DFT results

| crystal | symmetry | system | method | result |
|---|---|---|---|---|
| Mg2HgCdS4(102) slab | I-42m | Mg2HgCdS4 termination above Mg2HgCdS4 | r2SCAN | isotropic surface stress f (tensile positive) 0.1 N/m |
| ScMg2 | Cmcm | - | r2SCAN | 400–700 nm absorption cross section per volume of a sphere in water in the small-particle limit 19 μm²/μm³; 700–1350 nm absorption cross section per volume of a sphere in water in the small-particle limit 5.6 μm²/μm³ |
| Sn(SeO3)2 | P21/c | - | HSE06 | computed E_g^dir 5.33 eV; computed electronic band gap E_g with SOC included 5.06 eV |
| Ni3In | P63/mmc | V substituting for Ni, 1 in 18 | PBEsol | cell length a 5.293 Å; c-axis lattice parameter 4.179 Å; mean distance between the dopant and its 12 nearest neighbours 2.622 Å; relative change in mean atomic volume 1.139 % |